crystal, symmetry, case, functional, remark, result
AlN, -, +1.5% shear strain between [1-100] and [11-20], TM, -, directional harmonic mean hole mass ⟨1/mh*⟩⁻¹ 0.694 m_e; strain energy 0.897 meV/atom; tangential stress 1.849 GPa
monoclinic Ca2LaSbO6, "Pc, no. 7", -, r2SCAN, signs depend on the cell's orientation, r23^ion -1.34 pm/V; r51^ion 1.23 pm/V; r42^ion -1.15 pm/V; r13^ion 1.03 pm/V; r11^ion -1.22 pm/V; r31^ion 1.16 pm/V